{"formula": "melt-quenched amorphous Si–N–O (36.4 at.% Si, 18.2 at.% N and 45.5 at.% O)", "case": "Co_Si", "xc": "HSE06", "remark": "this method missed its lab check in oxides; a learned potential made the glass; HSE06 spreads holes too much in silica", "σ[ε_vert(0→-1) − E_VBM] over sites [eV]": 0.53, "σ[ε_vert(-1→-2) − E_VBM] over sites [eV]": 0.42, "σ[ε_vert(-2→-1) − E_VBM] over sites [eV]": 0.49}
{"formula": "hydrogenated amorphous silicon, with 10% H", "case": "Al_Si", "xc": "HSE06", "remark": "this method missed its lab check in oxides; a learned potential made the glass; only 2 of 6 sites gave a value", "σ[ε_vert(0→-1) − E_VBM] over sites [eV]": 0.02}
{"formula": "melt-quenched amorphous La–Si–O (18.2 at.% La, 18.2 at.% Si and 63.6 at.% O)", "case": "Sn_Si", "xc": "HSE06", "remark": "this method missed its lab check; a learned potential made the glass", "σ[ε_vert(0→-1) − E_VBM] over sites [eV]": 0.19, "σ[ε_vert(-1→0) − E_VBM] over sites [eV]": 0.36, "σ[ε_vert(-1→-2) − E_VBM] over sites [eV]": 0.30, "σ[ε_vert(-2→-1) − E_VBM] over sites [eV]": 0.59}
{"formula": "melt-quenched amorphous Ti–O (33.3 at.% Ti and 66.7 at.% O)", "case": "C_i", "xc": "HSE06", "remark": "this method missed its lab check; a learned potential made the glass; only 2 of 6 sites gave a value", "σ[ε_vert(-1→0) − E_VBM] over sites [eV]": 0.40}
{"formula": "melt-quenched amorphous Al–N–O (42.9 at.% Al, 14.3 at.% N and 42.9 at.% O)", "case": "O_i", "xc": "HSE06", "remark": "this method missed its lab check in oxides; a learned potential made the glass; only 3 of 6 sites gave a value", "σ[ε_vert(+1→0) − E_VBM] over sites [eV]": 0.31, "σ[ε_vert(0→+1) − E_VBM] over sites [eV]": 0.70, "σ[ε_vert(-1→-2) − E_VBM] over sites [eV]": 0.20}
{"formula": "melt-quenched amorphous Si–N–O (40 at.% Si, 40 at.% N and 20 at.% O)", "case": "Ru_Si", "xc": "HSE06", "remark": "this method missed its lab check in oxides; a learned potential made the glass", "σ[ε_vert(+2→+1) − E_VBM] over sites [eV]": 0.10, "σ[ε_vert(+1→0) − E_VBM] over sites [eV]": 0.50, "σ[ε_vert(0→+1) − E_VBM] over sites [eV]": 0.13, "σ[ε_vert(0→-1) − E_VBM] over sites [eV]": 0.64, "σ[ε_vert(-1→0) − E_VBM] over sites [eV]": 0.46, "σ[ε_vert(-1→-2) − E_VBM] over sites [eV]": 0.43}
{"formula": "melt-quenched amorphous Sc–O (40 at.% Sc and 60 at.% O)", "case": "electrons trapped by the film itself", "xc": "HSE06", "remark": "this method missed its lab check; a learned potential made the glass", "σ[ε_vert(-1→0) − E_VBM] over sites [eV]": 0.22, "σ[ε_vert(-2→-1) − E_VBM] over sites [eV]": 0.28}
{"formula": "amorphous Si3N4", "case": "interstitial Ni", "xc": "HSE06", "remark": "this method missed its lab check in oxides; a learned potential made the glass; only 2 of 6 sites gave a value", "σ[ε_vert(+1→0) − E_VBM] over sites [eV]": 0.26}
{"formula": "melt-quenched amorphous Hf–O (33.3 at.% Hf and 66.7 at.% O)", "case": "Pt_Hf", "xc": "HSE06", "remark": "this method missed its lab check; a learned potential made the glass", "σ[ε_vert(+1→0) − E_VBM] over sites [eV]": 0.39, "σ[ε_vert(0→+1) − E_VBM] over sites [eV]": 0.14, "σ[ε_vert(0→-1) − E_VBM] over sites [eV]": 0.28, "σ[ε_vert(-1→0) − E_VBM] over sites [eV]": 0.49, "σ[ε_vert(-1→-2) − E_VBM] over sites [eV]": 0.60, "σ[ε_vert(-2→-1) − E_VBM] over sites [eV]": 0.28}
{"formula": "amorphous Hf2Si2O5N2", "case": "Ru on Hf's site", "xc": "HSE06", "remark": "this method missed its lab check in oxides; a learned potential made the glass", "σ[ε_vert(+1→0) − E_VBM] over sites [eV]": 0.30, "σ[ε_vert(0→-1) − E_VBM] over sites [eV]": 0.41, "σ[ε_vert(-1→0) − E_VBM] over sites [eV]": 0.31, "σ[ε_vert(-1→-2) − E_VBM] over sites [eV]": 0.21, "σ[ε_vert(-2→-1) − E_VBM] over sites [eV]": 0.50}
{"formula": "melt-quenched amorphous Al–O (40 at.% Al and 60 at.% O)", "case": "Zn_Al", "xc": "HSE06", "remark": "this method missed its lab check; a learned potential made the glass", "σ[ε_vert(0→-1) − E_VBM] over sites [eV]": 0.25}
{"formula": "amorphous ZnSnO3", "case": "N on O's site", "xc": "HSE06", "remark": "this method missed its lab check; a learned potential made the glass; often inside a band", "σ[ε_vert(0→-1) − E_VBM] over sites [eV]": 0.26}
{"formula": "amorphous La2O3", "case": "In on La's site", "xc": "HSE06", "remark": "this method missed its lab check; a learned potential made the glass", "σ[ε_vert(+1→0) − E_VBM] over sites [eV]": 0.42, "σ[ε_vert(-1→0) − E_VBM] over sites [eV]": 0.30, "σ[ε_vert(-1→-2) − E_VBM] over sites [eV]": 0.15, "σ[ε_vert(-2→-1) − E_VBM] over sites [eV]": 0.21}
{"formula": "amorphous Al2SiO5", "case": "O vacancy", "xc": "HSE06", "remark": "this method missed its lab check; a learned potential made the glass; HSE06 spreads holes too much in silica", "σ[ε_vert(+1→+2) − E_VBM] over sites [eV]": 1.05, "σ[ε_vert(+1→0) − E_VBM] over sites [eV]": 0.63, "σ[ε_vert(-1→0) − E_VBM] over sites [eV]": 0.80, "σ[ε_vert(-2→-1) − E_VBM] over sites [eV]": 0.65}
{"formula": "melt-quenched amorphous Y–O (40 at.% Y and 60 at.% O)", "case": "Al_Y", "xc": "HSE06", "remark": "this method missed its lab check; a learned potential made the glass; only 2 of 6 sites gave a value", "σ[ε_vert(+1→0) − E_VBM] over sites [eV]": 0.14}
{"formula": "amorphous ZrO2", "case": "Ta on Zr's site", "xc": "HSE06", "remark": "this method missed its lab check; a learned potential made the glass", "σ[ε_vert(+1→0) − E_VBM] over sites [eV]": 0.06, "σ[ε_vert(0→+1) − E_VBM] over sites [eV]": 0.28, "σ[ε_vert(-1→0) − E_VBM] over sites [eV]": 0.11}